Calculated properties

osmium tetrachloride (OsCl4) (space group Cmmm, #65) was studied in HSE06+D3, where its cell volume V (10 atoms) equals 252.3 Å³.